At the HSE06 level, As1 In4 N2 P1 (space group Pm, no. 6) (remark: without LO-TO splitting) shows a highest optical phonon frequency at Γ of 509 1/cm.

According to rVV10, a neutral S vacancy (next to 2 Pd and 1 S) in Pd1 Pt1 S4 (space group P2₁/c, no. 14) (supercell size: 24 atoms, reference: pure elements) has an E_f of 2.1 eV.

At the r²SCAN level, Ge1 Ir5 Sc2 (space group Pbam, no. 55) shows a Ge quadrupolar coupling magnitude of 35.1 MHz and a frequency of the uppermost Ge NQR line of 5.76 MHz.

At the HSE06 level, holes in Ba2DySbO6 (space group Fm-3m) shows a S (900 K, doping 1e+18 cm⁻³) of 846 μV K⁻¹, a S (900 K, doping 1e+19 cm⁻³) of 648 μV K⁻¹, a S (900 K, doping 1e+20 cm⁻³) of 450 μV K⁻¹ and a S (900 K, doping 1e+21 cm⁻³) of 251 μV K⁻¹.

According to HSE06, Al1 Ti4 W5 (space group P4/mmm, no. 123) has a formation enthalpy of 0.2 eV per atom.

At the r²SCAN level, ErPt₃ in contact with GaN(0001̄) shows a specific interface energy γi of 1.00 J m⁻².

At the r²SCAN level, O4 Sc1 V1 (space group P2₁, no. 4) shows a ρ of 4.29 g cm⁻³, a decomposition energy ΔEd (compound minus competing phases) of 169 meV/atom and an energy of cohesion of 6.31 eV per atom. Experimentally, O4 Sc1 V1 (I41/amd) has a density of 3600 kg/m³.

According to PBEsol, Br2 F1 H1 Rb4 (space group P2/m, no. 10) has a static dielectric constant of 7.

At the r²SCAN+rVV10 level, Ga1 P1 Si1 Sr2 (space group P2₁/m, no. 11) shows a single-crystal elastic constant C44 of 26.0 GPa, a single-crystal elastic constant C55 of 16.7 GPa, a single-crystal elastic constant C66 of 24.4 GPa, a single-crystal elastic constant C15 of 4.6 GPa, a single-crystal elastic constant C25 of -1.0 GPa and a single-crystal elastic constant C35 of 3.5 GPa.

At the r²SCAN level, Mn3FeAsP3 (space group Pm) shows an average Mn Bader charge of 0.73 e, an average Fe Bader charge of 0.43 e, an average As Bader charge of -0.49 e and an average P Bader charge of -0.71 e.

According to r²SCAN+rVV10 with HSE06 band edges, a S vacancy in Hf1 S2 (space group R3̄m, no. 166) (growth environment most conducive to this defect, lattice site 6c (0, 0, 0.21)) (remark: further charges may be stable) has a formation energy at the VBM for charge state +2 of -0.72 eV and a formation energy at the VBM for charge state +1 of 0.73 eV.

At the SOGGA level, Sc2SbSe (space group R-3m) shows a minimum optical phonon frequency ω_min at the Γ point (imaginary modes negative) of 145.8 1/cm.